formula; symmetry; method; result
orthorhombic Y3Ga9Al2; Immm, No. 71; r²SCAN; "EFG V_zz (Al) -1.22 ×10²¹ V/m²; aluminum electric field gradient (EFG) asymmetry parameter 0.52; magnitude of C_Q(Al) 4.34 MHz; maximum aluminum nuclear quadrupole resonance (NQR) frequency 1.24 MHz"
orthorhombic CuScSnSe3; Pnma, No. 62; r²SCAN; "EFG V_zz (Cu) -0.96 ×10²¹ V/m²; copper electric field gradient (EFG) asymmetry parameter 0.47; magnitude of C_Q(Cu) 5.11 MHz; maximum copper nuclear quadrupole resonance (NQR) frequency 2.65 MHz; EFG V_zz (Sc) 0.59 ×10²¹ V/m²; scandium electric field gradient (EFG) asymmetry parameter 0.90"
CsHg2Np3Cl12; C2/m; r2SCAN+U; "EFG V_zz (Cs) 3.55 ×10²¹ V/m²; cesium electric field gradient (EFG) asymmetry parameter 0.05; magnitude of C_Q(Cs) 0.294 MHz; maximum cesium nuclear quadrupole resonance (NQR) frequency 0.063 MHz"
K2AgCl4; P4/mmm; r2SCAN+rVV10; "EFG V_zz (K) -0.077 ×10²¹ V/m²; potassium electric field gradient (EFG) asymmetry parameter 0.87; magnitude of C_Q(K) 0.112 MHz; maximum potassium nuclear quadrupole resonance (NQR) frequency 0.063 MHz; EFG V_zz (Ag) 6.81 ×10²¹ V/m²; silver electric field gradient (EFG) asymmetry parameter 0.00"